* Cs₂RbHf₃Ge₃SbO₁₆ (space group Cm): HSE06, on the structure from r2SCANh, of the electrons alone, at long wavelengths refractive index in HSE06 1.568, birefringence in HSE06 0.014